r2SCAN predicts that Y2Fe3Rh2B4 (Fmmm) has an electrons per atom (filled shells, Y 4d) of 2.0, a band centre from the Fermi level (filled shells, Y 4d) of -3.09 eV, an electrons per atom (filled shells, Fe 3d) of 6.8, a band centre from the Fermi level (filled shells, Fe 3d) of -2.21 eV, an electrons per atom (filled shells, Rh 4d) of 8.2 and a band centre from the Fermi level (filled shells, Rh 4d) of -3.29 eV.
r2SCAN gives Zr2Nb7Pb (R-3m) a logarithmic mean energy of the phonons that couple in r2SCAN of 10.2 meV, a London penetration depth without defects in r2SCAN of 90 nm, a coherence length without defects in r2SCAN of 16 nm, a spread of the superconducting gap over the Fermi surface in r2SCAN of 19 %, a product of λ and the phonons' mean square energy in r2SCAN of 241 meV² and a depairing current density without defects of 76 MA/cm².